Calculated properties

Task: estimate the HSE06 + spin-orbit coupling result for hole carriers in BaMg5Sb4 (barium magnesium antimonide) [P-3m1, No. 164].
Answer: S (900 K, doping 1e+19 cm⁻³) 333 μV/K, S (900 K, doping 1e+20 cm⁻³) 183 μV/K and S (900 K, doping 1e+21 cm⁻³) 68 μV/K

Q: What does r2SCAN + spin-orbit coupling give for CsK2Cu3As2 [R-3m]?
A: The valence-band spin-splitting energy is 0.00 meV, the k-linear spin-splitting coefficient of the valence band is 0.00 eV Å, the SOC-induced conduction-band spin splitting is 0.00 meV and the CB spin-splitting coefficient α is 0.00 eV Å.

Task: estimate the DFT (r2SCAN) result for MgCd3Te4 [Amm2].
Answer: n_a 2.597, refractive index for polarisation parallel to the b-axis 2.589 and refractive index for light polarized along the c axis 2.589

Q: What does hybrid DFT (HSE06) give for Si on Ga's site in MgGa2SiN4 [I-42m]?
A: The E(+/0) - E_VBM is 4.15 eV and the E_CBM - E(+/0) is 0.05 eV.

Q: What does DFT (r2SCAN) give for the Cu-Au-Al compound Cu3Au2Al2 [C2/m, No. 12]?
A: The formation energy from the elements is -0.21 eV atom⁻¹.

Task: estimate the r2SCAN+rVV10 result for Sc2(SeO3)2(SeO4) [P2_1/c, No. 14].
Answer: formation energy from the elements -1.89 eV atom⁻¹

Task: estimate the HSE06 + spin-orbit coupling result for the junction between In0.6875Al0.3125As0.3125Sb0.6875 and Ga0.375In0.625As on a (001) InAs substrate.
Answer: band offset CBM(In0.625Ga0.375As) − CBM(In0.6875Al0.3125As0.3125Sb0.6875) -0.754 eV, band offset VBM(In0.6875Al0.3125As0.3125Sb0.6875) − VBM(In0.625Ga0.375As) 0.341 eV, calculated band gap E_g of In0.6875Al0.3125As0.3125Sb0.6875 0.611 eV and calculated band gap E_g of Ga0.375In0.625As 0.197 eV

Q: What does r2SCAN+rVV10 with HSE06 band edges give for monoclinic As2Te3(100)/tetragonal Rb2HgO2(001)?
A: The band offset VBM(As2Te3) − VBM(Rb2HgO2) is 0.14 eV and the band offset CBM(As2Te3) − CBM(Rb2HgO2) is -2.59 eV.

Q: What does DFT (r2SCAN) give for the Nb-Mo compound NbMo [Cmmm, No. 65]?
A: The second-order elastic constant C11 is 385 GPa, the second-order elastic constant C12 is 145 GPa, the second-order elastic constant C13 is 143 GPa, the second-order elastic constant C22 is 295 GPa, the second-order elastic constant C23 is 215 GPa and the second-order elastic constant C33 is 335 GPa.

Q: What does DFT (r2SCAN) give for the Zr-Cu-Zn compound ZrCu2Zn [Fm-3m, No. 225]?
A: The CIELAB lightness is 69, the CIELAB red-green coordinate a* is 11, the yellowness (b*) is -1 and the C*_ab is 11.

Task: estimate the DFT (r2SCAN) result for RuYF6 (ruthenium yttrium fluoride) [R-3m, No. 166].
Answer: formation energy from the elements -2.92 eV atom⁻¹

Q: What does r2SCAN with HSE06 band edges give for interstitial nitrogen (N_i) in GaAl3N4 (gallium aluminum nitride) [Pmn2_1, No. 31] (in the growth that favours it most) (remark: further charges may be stable)?
A: The formation energy (E_F = E_g/2) is 5.80 eV.

Q: What does r2SCAN+rVV10 give for (H3O)F [Pnma, No. 62]?
A: The energy above the convex hull is 0.0 meV per atom, the atomisation energy per atom is 3.51 eV atom⁻¹ and the mass density is 1.74 g cm⁻³.

Task: estimate the HSE06+BSE result for M'-YTaO4 (+1.2% shear strain between [100] and [010]).
Answer: lowest direct exciton binding energy 1.113 eV, lowest bright exciton energy 5.499 eV and n(589 nm) with excitonic effects 2.183

Task: estimate the DFT (r2SCAN) result for Ra3CoN3 (radium cobalt nitride) [P6_3/m, No. 176].
Answer: Ra 6d PDOS at E_F (states/eV/Ra atom) 0.27, Co 3d PDOS at E_F (states/eV/Co atom) 1.03 and N 2p PDOS at E_F (states/eV/N atom) 0.64

Task: estimate the DFT (r2SCAN) result for TiS [Pnma].
Answer: avg. Bader charge (Ti) 1.41 e and avg. Bader charge (S) -1.41 e